DFT-r2SCAN run on BaSr14La (space group P4/mmm) finished: E above hull = 31 meV/atom, atomization energy per atom = 1.92 eV atom⁻¹, density of states at the Fermi level = 0.84 per eV per atom, bare electronic specific heat coefficient γ = 31.8 mJ/(mol K²), theoretical density = 2.81 g cm⁻³